Formula	Symmetry	Method	Result
L10 GaTi	-	SevenNet-0 (machine-learned potential)	unit cell volume 31.41 Å³; number of formula units Z 1
RuIr2NiSi8 (ruthenium iridium nickel silicide)	#47	PET-OMat-S (machine-learned potential)	unit cell volume 179.9 Å³; number of formula units Z 1; volume per atom 14.99 Å³
disilicon carbide	#141	non-SCC DFTB (tight binding)	unit cell volume (12 atoms) 189.6 Å³; volume per atom 15.80 Å³
GeSi2S6	C2/c	r²SCAN+rVV10	unit cell volume 798.1 Å³; number of formula units Z 4
Cd4SSe2Te	Cmmm	r2SCAN	unit cell volume 376.7 Å³; number of formula units Z 2
Fe-Co-Pd-Ni compound Fe2Co3PdNi2	#25	PET-OMat-S (machine-learned potential)	unit cell volume (8 atoms) 93.32 Å³
AsBi3S6	#160	LDA	unit cell volume (hexagonal axes) 688.7 Å³; number of atoms in the cell 30
KLi2CuO2 (potassium lithium copper oxide)	#12	r2SCAN	unit cell volume 182.3 Å³; number of atoms in the cell 12
GeKSb	#156	WC	unit cell volume (3 atoms) 94.49 Å³
YAgSn2S4 (yttrium silver tin sulfide)	#10	r2SCAN	unit cell volume (Z = 1) 184.9 Å³; volume per atom 23.11 Å³
lanthanum phosphate	#63	r2SCAN	unit cell volume 336.0 Å³; number of atoms in the cell 24
Sr2CrTaO6	Fm-3m	r²SCAN+U	unit cell volume 492.0 Å³; number of formula units Z 4; volume per atom 12.30 Å³